In$_{2}$SbP [P-4m2, #115] by HSE06+D3 -> volume of the unit cell 115.4 Å³, number of formula units Z 1, volume per atom 28.84 Å³